Calculations on MoSbZr₂ (space group P4/mmm) with DFT-r2SCAN yield a cell volume V of 81.41 Å³ and a number of formula units Z of 1.